1. FeSiN$_{2}$ (#33): r2SCAN meta-GGA cell volume (Z = 4) 165.4 Å³, volume per atom 10.34 Å³
2. CdSc$_{2}$S$_{4}$ (#82): SCAN cell volume 371.0 Å³, number of atoms in the cell 14